Simulation summary

With r²SCAN, we obtain for Ba2MgAu3As4 (space group P-4m2) an energy of formation of -0.7 eV per atom.
With r²SCAN+rVV10, we obtain for a (1 0 0)-oriented surface of Rh3Sn4 (space group C2/m) (6.3 Å thick film) a density of states within about 0.2 eV of the Fermi level of 0.547 states/eV per atom.
Calculations on MnCr2Se2S2 (space group F-43m) (at 600 K) with r²SCAN yield a lattice thermal conductivity of 5.2 W/(m K), an isotopically pure lattice thermal conductivity of 5.2 W/(m K), a lattice thermal conductivity in 100 nm grains of 2.9 W/(m K), a lattice thermal diffusivity of 2.6 mm²/s, an isochoric heat capacity of 2.03 MJ/(m³ K) and a heat capacity weighted anharmonic linewidth percent of frequency of 1.5.
Calculations on strontium zinc oxide (space group P3121) (calculated at 300 K) with r²SCAN yield a lattice thermal conductivity (a) of 1.7 W/(m K), a lattice thermal conductivity (b) of 1.7 W/(m K) and a lattice thermal conductivity (c) of 2.1 W/(m K).